First-principles data

Mg2TiO4 (Pbam) was studied in DFT-r2SCAN, where its electron m* (∥ c) equals 0.80 m_e and its conduction-band effective mass along b equals 30 m_e.
Within r2SCAN+rVV10 with HSE06 band edges, Ga vacancy in GaAl3Sb4 (P-43m) (in the growth that favours it most) (remark: further charges may be stable) is found to have a defect formation energy at mid-gap of 2.45 eV.
La2Ir5P2 (P4/mmm) was studied in DFT-r2SCAN, where its plasma energy equals 3.31 eV, its RMS Fermi velocity equals 5.26 ×10⁵ m/s, its figure of merit ρ_0λ equals 25.1 ×10⁻¹⁶ Ω m², its ħω_p,min equals 1.94 eV, its maximum plasma frequency equals 3.81 eV and its resistivity–mean free path product along the best axis equals 19.1 ×10⁻¹⁶ Ω m².
Within DFT-HSE06, Ca2AgCuF8 (P-1) is found to have a calculated band gap of 3.09 eV.
La6Cu6O17 (P312) (at 300 K) was studied in DFT-r2SCAN (remark: metallic, and in good metals electrons carry most of the heat; the lattice part leaves out scattering by electrons, so may be too high), where its κ_L equals 1.7 W m-1 K-1, its lattice contribution to thermal conductivity in the isotopically pure limit equals 1.7 W m-1 K-1, its κ_ph with boundary scattering for 100 nm grains equals 1.3 W m-1 K-1, its lattice contribution to the thermal diffusivity equals 0.69 mm²/s, its C_V per unit volume equals 2.43 MJ/(m³ K) and its anharmonic phonon line width in % of frequency (heat-capacity-weighted average) equals 4.5.
Within r2SCAN+rVV10, TlTbIn2Cl6 (R3) (remark: 4f levels left out) is found to have a calculated band gap of 3.26 eV.
Within r2SCAN+U, K2VF5·H2O (C2/c) is found to have a μ_0M_s of 0.16 T.
LiNd2OsO6 (P21/c) was studied in DFT-r2SCAN, where its C46 equals 5.8 GPa.
TiTa2Nb (F-43m) was studied in DFT-r2SCAN, where its G-modulus equals 35.6 GPa, its modulus of elasticity equals 99.5 GPa, its Poisson ratio equals 0.40, its mass density equals 11.7 g/cm3, its hydrostatic bulk modulus equals 162 GPa and its universal anisotropy index A^U equals 0.02.
Within DFT-r2SCAN, the neutral Va_P defect in Cu2UO2(PO4)2 (C2/m) (P-rich) is found to have a formation energy before relaxation of 16.09 eV and a change in total magnetization of 1 μB.
CuAlGeSe4 (I-4) was studied in DFT-HSE06, where its calculated band gap equals 2.06 eV. Experimentally, CuAlGeSe4 (tetragonal) has a band gap of 2.34 eV.
Ni3Te4 (C2/m) was studied in DFT-r2SCAN, where its intensity reflection coefficient at 450 nm equals 46 %, its intensity reflection coefficient at 550 nm equals 61 %, its intensity reflection coefficient at 633 nm equals 68 % and its intensity reflection coefficient at 650 nm equals 69 %.
Within r2SCAN+U, Sr2NbVO6 (I4/m) (remark: without LO-TO splitting) is found to have a highest Γ-point phonon frequency of 805 cm⁻¹.
Within DFT-r2SCAN, SrMgSn(PO4)2 (P-1) is found to have a C44 of 23.4 GPa, a C55 of 28.1 GPa, a C66 of 30.0 GPa, a C14 of -1.6 GPa, a C15 of -25.4 GPa and a C16 of -15.1 GPa.
Na5MnS4 (Pmmn) was studied in DFT-r2SCAN, where its average volume per atom equals 24.2 Å3/atom.
Within r2SCAN shifted to the HSE06 gap, MgBeH4 (I41/amd) is found to have a long-wavelength refractive index of 1.86, an optical dielectric constant of 3.46, a refractive index at 589 nm of 1.90, a static electronic birefringence of 0.062, a birefringence (λ = 589 nm) of 0.067 and an Abbe number V_d of 29.
The (001) face of Y3Ir (Pnma) (terminated by Ir over Y) was studied in DFT-r2SCAN, where its work function φ equals 3.30 eV.
Within DFT-HSE06, Rb2(SH)Br (P2_1/m) is found to have a calculated band gap of 4.54 eV.
K2YGaBr6 (R3) was studied in r2SCAN+rVV10, where its formation energy relative to the convex hull equals 78 meV/atom, its cohesive energy equals 3.55 eV atom⁻¹ and its mass density equals 3.39 g/cm3.
Ti3Ni2IrGa3 (P-62m) was studied in DFT-r2SCAN, where its Bader volume averaged over Ti sites equals 10.3 Å^3, its Bader volume averaged over Ni sites equals 16.1 Å^3, its Bader volume averaged over Ir sites equals 20.3 Å^3 and its Bader volume averaged over Ga sites equals 14.6 Å^3.
Interstitial O in Lu3Ga5O12 (Ia-3d) was studied in r2SCAN with HSE06 band edges, where its 300 K emission peak width (FWHM) for capture of a VBM hole by the -2 charge state equals 0.68 eV.
La3N2Br (P6_3/mmc) was studied in DFT-r2SCAN, where its magnitude of e²qQ/h at the Br site equals 68.7 MHz and its highest-frequency Br NQR line equals 34.4 MHz.
HfMnRu2 (Fm-3m) was studied in DFT-r2SCAN, where its calculated band gap with SOC equals 0.00 eV.
Negative charge carriers (e⁻) in La3MoN5 (I4/mcm) was studied in r2SCAN with spin–orbit coupling (remark: The undoped crystal's own electrons and holes change the coefficient by 10 μV/K or more up to 10¹⁹ per cm³ at 900 K, and the second set's often at heavier doping and lower temperature too. Those values hang on the gap, and on giving electrons and holes the same relaxation time. r2SCAN usually makes a gap too narrow. HSE06 gives these bands a gap of 1.48 eV), where its maximum PF/τ at 300 K equals 14 ×10¹⁰ W/(m K² s), its maximum PF/τ at 600 K equals 31 ×10¹⁰ W/(m K² s) and its maximum PF/τ at 900 K equals 39 ×10¹⁰ W/(m K² s).